optB86b-vdW run on RbBa2P5O15 (space group Pc) finished: a = 8.693 Å, b lattice parameter = 7.307 Å, lattice parameter c = 13.867 Å, angle β between lattice vectors a and c = 128.44 degrees
SCAN+rVV10 run on Zr3GeO8 (space group I-42m, tetragonal), -0.8% [001] uniaxial strain finished: calculated band gap = 4.56 eV
r2SCAN run on La3NiGa (space group C2/m, monoclinic) finished: occupation n_5d per La atom = 2.3, band center ε_5d − E_F of occupied La states = -1.59 eV, occupation n_4f per La atom = 0.2, band center ε_4f − E_F of occupied La states = -1.20 eV, occupation n_3d per Ni atom = 8.8, band center ε_3d − E_F of occupied Ni states = -1.85 eV
r2SCAN+rVV10 with HSE06 band edges run on Pt(111)/1L α-In2Se3 (octahedral In down) junction (remark: the sheet didn't stay whole; this method failed a lab check: a barrier's change between two contacts, against spectra) finished: electron injection barrier = -0.105 eV, hole injection barrier = 1.64 eV
r2SCAN+rVV10, against HSE06's band edges run on Te7O6F30 (space group R-3), Sn on Te's site finished: defect PL peak position = 0.00 eV, classical barrier for nonradiative carrier capture = 0.02 eV
HSE06 run on MgY2ZrN4 (space group I-42m) finished: lowest optical phonon frequency at Γ (imaginary shown as negative) = 177.7 cm-1
HSE06 + SOC run on Zn0.875Mg0.125Se0.25Te0.75/Cd0.875Mg0.125S (substrate: InP(001)) finished: ΔE_c (Cd0.875Mg0.125S relative to Zn0.875Mg0.125Se0.25Te0.75) = -0.962 eV, ΔE_v (Zn0.875Mg0.125Se0.25Te0.75 relative to Cd0.875Mg0.125S) = 1.36 eV, calculated band gap of Zn0.875Mg0.125Se0.25Te0.75 = 1.91 eV, calculated band gap of Cd0.875Mg0.125S = 2.31 eV
r2SCAN run on BaCa2Mg (space group P4mm, tetragonal) finished: shear modulus G = 8.1 GPa, E = 20.8 GPa, transverse contraction ratio = 0.29, ρ_calc = 2.36 g cm⁻³, hydrostatic bulk modulus = 16.0 GPa, A^U = 5.6
r2SCAN run on Pd3Se (space group Cmcm, orthorhombic) (remark: metallic, and in good metals electrons carry most of the heat) finished: B/G = 3.78, v_l = 3.91 km s⁻¹, transverse speed of sound = 1.73 km s⁻¹, v_m = 1.95 km s⁻¹, Debye characteristic temperature = 227 K, minimum lattice thermal conductivity κ_min = 0.63 W/(m·K)
PBEsol+DMFT run on Nb3C4 (space group Immm) finished: largest screened d-shell local moment in the paramagnetic phase = 0.059 μ_B, largest instantaneous d-shell magnetic moment = 1.664 μ_B, mass enhancement m*/m = 1.054
r2SCAN run on LaZrTaN3 (space group P2_1/m, monoclinic) (remark: metallic, and in good metals electrons carry most of the heat) finished: B/G = 1.77, v_l = 6.46 km s⁻¹, transverse speed of sound = 3.67 km s⁻¹, v_m = 4.08 km s⁻¹, Debye characteristic temperature = 512 K, minimum lattice thermal conductivity κ_min = 1.4 W/(m·K)
HSE06 run on Cd4BeS5 (space group I-4), Li on Cd's site finished: transition level ε(+1/-1) measured from the VBM = 0.48 eV, transition level ε(+1/-1) measured down from the CBM = 2.12 eV
r2SCAN+SOC run on ZrRhZnIn (space group F-43m), (110) surface, 9.1 Å film (remark: doubtful: it includes the strain energy of another functional's geometry) finished: surface energy σ = 1.46 J m⁻²
r2SCAN+rVV10 run on YCrO4F (space group C2/m, monoclinic), Br dopant on an O site (site 1 of 3), sublattice concentration 1/16 finished: energy of substitution = 1.93 eV
r2SCAN run on Ca3Ga2N4 (space group C2/c, monoclinic), T = 300 K finished: frequency below which phonons contribute 50% of κ_L in 100 nm grains = 83 cm-1, frequency below which phonons contribute 90% of κ_L in 100 nm grains = 258 cm-1
r2SCAN run on Ca5Al2Si2N8 (space group Pbcn), at 600 K finished: frequency below which phonons contribute 50% of κ_L in 100 nm grains = 85 cm-1, frequency below which phonons contribute 90% of κ_L in 100 nm grains = 433 cm-1
r2SCAN+rVV10 shifted to the HSE06 gap run on C7H8AuBrN2 (space group P-1, triclinic) finished: long-wavelength index of refraction = 1.86, electronic dielectric constant = 3.47, refractive index at 589 nm = 1.91, long-wavelength birefringence = 0.154, optical birefringence at 589 nm = 0.169, Abbe value = 23
r2SCAN run on Dy2SnS5 (space group Pbam, orthorhombic) finished: static dielectric constant = 20.3
r2SCAN run on BaHfOS2 (space group P4/mmm, tetragonal) finished: distance to the convex hull = 89 meV per atom, E_coh = 6.05 eV per atom, ρ_calc = 6.15 g cm⁻³, E_form (SOC) = -2.617 eV per atom
r2SCAN run on Ni5Cu6Zn (space group Cmmm, orthorhombic) finished: Ni 3d partial density of states at the Fermi level per eV per Ni atom = 0.53, Cu 3d partial density of states at the Fermi level per eV per Cu atom = 0.13, Zn 3d partial density of states at the Fermi level per eV per Zn atom = 0.005
HSE06 run on hexagonal neodymium phosphate, (11-20) surface plane, outermost layer a half-occupied layer of O, subsurface a half-occupied layer of O, a half-occupied layer of Nd2P2, a half-occupied layer of O, 2 O, a half-occupied layer of O and NdP, from the bulk band edges (remark: 4f levels left out) finished: surface electron affinity = 1.60 eV
r2SCAN run on Ba3In2Ga2Ge4 (space group P-3m1, trigonal) finished: interband contribution to ε_2 at 3 eV = 18, interband contribution to ε_2 at 5 eV = 7.0
r2SCAN run on In4Al3P5As2 (space group R3m) finished: mean atomic volume = 24.1 Å³ per atom
HSE06 run on NaOs2Br8 (space group P-1, triclinic) finished: calculated minimum direct band gap = 0.95 eV